First-principles data

compound; symmetry; functional; result
hexagonal Pt₅Cu; P-62m, No. 189; SevenNet-l3i5 (machine-learned potential); "cell volume 91.27 Å³; number of formula units Z 1"
hexagonal Ag₂UF₆; P-62m, No. 189; PBEsol+U; unit cell volume (Z = 1) 123.8 Å³
monoclinic Al₅InP₄As₂; Cm, No. 8; GFN1-xTB (tight binding); "volume of the conventional unit cell 533.9 Å³; number of atoms in the cell 24; volume per atom 22.25 Å³"
orthorhombic ScNi₅P₂; Immm, No. 71; r2SCAN meta-GGA; "unit cell volume 194.1 Å³; number of atoms in the cell 16; volume per atom 12.13 Å³"